Simulation summary

Task: estimate the r²SCAN+rVV10 result for CsAuBrCl2 in I4/mmm.
Answer: unit cell volume (20 atoms) 614.0 Å³